We ran r2SCAN+U on Mn6Fe17O32 [C2/m] and found that its total magnetic moment per formula unit is 54.00 μB.
We ran r2SCAN+rVV10 on Ba2H3(OH) [P21/m] and found that its total spin moment is 0.00 μB/formula unit.
When PtCrO2 [R-3m] is calculated with PBEsol (remark: not the ground state), the total magnetic moment per formula unit is 2.96 μB.
When spinel cadmium orthosilicate is calculated with HSE06, the total magnetic moment per formula unit is 0.00 μ_B.
We ran PBEsol on Sr3V2Se7 [I4/mmm] (remark: another spin order may be lower) and found that its total spin moment is 2.23 μB per formula unit.
We ran r2SCAN on TaSn2 [Fddd] and found that its total spin moment per formula unit is 0.00 μB.
When K2Dy4Cu4S9 [C2/m] is calculated with r2SCAN (remark: 4f moments left out), the net magnetic moment is 0.00 μB per formula unit.
When TbMoO4Cl [C2/m] is calculated with r2SCAN (remark: 4f moments left out), the magnetic moment per formula unit is 0.00 μB.
When LiV4O5 [I4/m] is calculated with r2SCAN, the magnetic moment is 0.00 μB per formula unit.
We ran r2SCAN on Fe3Ge [Fm-3m] and found that its total spin moment is 7.18 μB per formula unit.
We ran PBE on LaWC [P4/nmm] and found that its net magnetic moment is 0.00 μB per formula unit.
We ran r2SCAN on CaMo3P [I4/mmm] and found that its total magnetic moment per formula unit is 0.00 μB.
When MnPoO3 [Pnma] is calculated with r2SCAN+U, the total magnetic moment is 0.00 μB per formula unit.
We ran r2SCAN+rVV10 on alpha-tetraphosphorus tetrasulfide and found that its magnetic moment is 0.00 μB/formula unit.
When LuPt [Pm-3m] is calculated with PBE, the net moment per formula unit is 0.00 μB.
We ran r2SCAN+rVV10 on NaHgSb [P63/mmc] and found that its magnetic moment is 0.00 μB per formula unit.